At the r2SCAN+rVV10 level, I-42d ZnSiAs2 (101) with a F-43m CdS (110) overlayer shows a work of separation (WoS) of 0.88 J m-2, a shortest nearest-neighbor distance across the interface of 2.24 Å and a dipole-induced potential shift at the interface of 0.20 eV.
According to r2SCAN+rVV10 shifted to the HSE06 gap, KNa2PuBr6 (R3) has a direct absorption edge (α = 1 μm⁻¹) of 5.36 eV, a computed blueshift of the absorption onset from the bandgap of 1.83 eV, a direct absorption edge (α = 10 μm⁻¹) of 6.14 eV, a direct absorption coefficient at 589 nm of 0.00 per μm and a limiting efficiency of a 0.5-micrometre-thick solar cell based on the direct absorption spectrum of 0.1 %.
At the r2SCAN level, the (001) surface of strontium dihydroxide (Pnma) (outermost layer OH, subsurface H, O and Sr) shows an outward relaxation of surface O atoms relative to the slab center of -0.23 Å and an outward relaxation of surface H atoms relative to the slab center of 0.69 Å.
At the r2SCAN level, TbCd2 (P6/mmm) shows an Im ε_inter at ħω = 3 eV of 11 and an Im ε_inter at ħω = 5 eV of 7.8.
At the r2SCAN level, Yb5Pb3 (P63/mcm) shows a principal component of the electric field gradient at the lead site of 23.5 ×10²¹ V/m² and a (V_xx − V_yy)/V_zz at the Pb site of 0.44.
According to r2SCAN, LiGd4AuO8 (Cmmm) has an electron effective mass of 1.40 m_e.
At the r2SCAN level, Y6AuZn2 (Immm) shows a d_NN(Zn–Zn) of 2.47 Å, an Y–Zn nearest-neighbor distance of 2.89 Å and an Y–Au nearest-neighbor distance of 3.10 Å.
According to r2SCAN+U+rVV10, TlBiCuCl6 (C2) has a Tl 6s PDOS per atom integrated over occupied states of 2.0, a DOS-weighted average of E − E_VBM over occupied Tl 6s states of -2.80 eV, a Tl 6p PDOS per atom integrated over occupied states of 0.7, a Bi 6s PDOS per atom integrated over occupied states of 2.0, a DOS-weighted average of E − E_VBM over occupied Bi 6s states of -9.03 eV and a Bi 6p PDOS per atom integrated over occupied states of 1.8.
At the r2SCAN+rVV10 level, Cs4MnAs2S8 (P-1) shows an average spin moment per Mn atom including induced moments of 5 μB.
According to r2SCAN+rVV10, BaYb2Se4 (Pnma) has a Ba 5p PDOS per atom integrated over occupied states of 6.0, a centre of gravity of the occupied Ba 5p states with respect to the Fermi energy of -12.24 eV, an Yb 5d PDOS per atom integrated over occupied states of 1.9, an Yb 4f PDOS per atom integrated over occupied states of 13.3, a centre of gravity of the occupied Yb 4f states with respect to the Fermi energy of -1.46 eV and a Se 4p PDOS per atom integrated over occupied states of 4.8.
According to r2SCAN, Ba3MgRu2O9 (P-3m1) has a volume per atom of 13.1 Å³/atom.
At the r2SCAN + SOC level, AgInZrS4 (Imma) (remark: The undoped crystal's own electrons and holes change the coefficient by 10 μV/K or more up to 10¹⁸ per cm³ at 900 K, and the second set's often at heavier doping and lower temperature too. Those values hang on the gap, and on giving electrons and holes the same relaxation time. r2SCAN usually makes a gap too narrow. HSE06 gives these bands a gap of 1.45 eV) shows a ratio of electrical conductivity to relaxation time at 600 K without doping of 0.00089 ×10¹⁸ per Ω m s and a ratio of electrical conductivity to relaxation time at 900 K without doping of 0.032 ×10¹⁸ per Ω m s.
According to r2SCAN, NiAl6Ge2 (P-62m) has a Ni 3d PDOS per atom integrated over occupied states of 8.9, a centre of gravity of the occupied Ni 3d states with respect to the Fermi energy of -3.22 eV, an Al 3p PDOS per atom integrated over occupied states of 2.0, a centre of gravity of the occupied Al 3p states with respect to the Fermi energy of -5.01 eV, a Ge 4s PDOS per atom integrated over occupied states of 1.3 and a centre of gravity of the occupied Ge 4s states with respect to the Fermi energy of -9.01 eV.
According to PBEsol, Mg2SbAsO6 (Cmcm) has a volume per atom of 13.0 Å³/atom.
According to r2SCAN, MgTiZn6 (P4/mmm) has an average DOS within approximately ±0.4 eV of the Fermi level of 0.504 states/eV per atom.
At the r2SCAN level, TaVNiPt (Pmmm) shows a product of resistivity and electron mean free path along the least favourable axis of 9.00 ×10⁻¹⁶ Ω m².
According to r2SCAN+U, ScV2O6 (Pc) has a bulk modulus K of 132 GPa.
According to GAM, HgZn2Cd2STe4 (C2) has a volume per atom of 33.0 Å³/atom.
At the r2SCAN level, PbN3Cl (P21/m) (uniaxial [001] strain of +2.4%, laterally clamped) shows an average nearest-neighbor distance ⟨d_NN⟩ of 1.848 Å, a shortest bond length from Cl to its first coordination sphere of 2.970 Å and a distance from Cl to its farthest first-shell neighbor of 3.546 Å.
According to r2SCAN, Y3Ga5TiO14 (P321) has a formation energy relative to the convex hull of 54 meV/atom, a cohesive energy of 5.92 eV atom⁻¹ and a density ρ of 5.34 g/cm³.
According to r2SCAN, ZrPdZnAl (F-43m) has a formation energy per atom of -0.60 eV atom⁻¹.
According to r2SCAN, AgNbO4 (Immm) has a density ρ of 5.51 g/cm³, a formation energy ΔE_cp relative to the most competing phases of 276 meV/atom, a cohesive energy of 4.92 eV atom⁻¹ and an electronic DOS g(E_F) of 0.19 per eV per atom.
At the HSE06 level, a copper antisite on the terbium site in Tb3CuSiSe7 (P63) (remark: further charges may be stable; 4f levels left out) shows a (-/0) CTL below the CBM of 2.17 eV, a (2-/-) CTL above the VBM of 0.90 eV and a (2-/-) CTL below the CBM of 1.45 eV.
According to r2SCAN, Zn3AuInO5 (P3m1) has a volume per atom of 12.9 Å³/atom.
According to HSE06, Ca6Mg2CN (P4/mmm) has a volume per atom of 26.4 Å³/atom.
According to r2SCAN, K2PtNpO6 (I4/mmm) has a K 3p PDOS per atom integrated over occupied states of 6.0, a centre of gravity of the occupied K 3p states with respect to the Fermi energy of -13.22 eV, a Pt 5d PDOS per atom integrated over occupied states of 7.7, a centre of gravity of the occupied Pt 5d states with respect to the Fermi energy of -3.56 eV, a Np 6d PDOS per atom integrated over occupied states of 1.8 and a centre of gravity of the occupied Np 6d states with respect to the Fermi energy of -4.62 eV.
According to r2SCANh, Zr2TiN4 (I-42d) has a computed VBM–CBM gap of 1.25 eV.
According to HSE06, MgZn2Cl6 (Pmmn) has a computed VBM–CBM gap of 5.63 eV.
At the r2SCAN level, Sr7H12Cl2 (P-6) shows an elastic tensor component C11 of 77.5 GPa, an elastic tensor component C12 of 21.9 GPa, an elastic tensor component C13 of 20.8 GPa, an elastic tensor component C33 of 83.9 GPa and an elastic tensor component C44 of 29.5 GPa.
At the HSE06 level, NaCoNp2S4 (Cmcm) shows a computed direct band gap of 0.88 eV.
According to r2SCAN with HSE06 band edges, a substitutional nitrogen impurity at the oxygen site in M'-lutetium orthotantalate (4g site at (0.27, 0.43, -0.0)) (remark: further charges may be stable) has a (2+/3+) CTL above the VBM of 1.56 eV, a (2+/3+) CTL below the CBM of 4.19 eV, a (0/2+) CTL above the VBM of 1.82 eV, a (0/2+) CTL below the CBM of 3.93 eV, a (-/0) CTL above the VBM of 1.90 eV and a (-/0) CTL below the CBM of 3.85 eV.
At the HSE06 level, the (10-10) surface of PtAl4Si (R-3m) (3.7 Å film) shows an average DOS within approximately ±0.2 eV of the Fermi level of 0.273 states/eV per atom.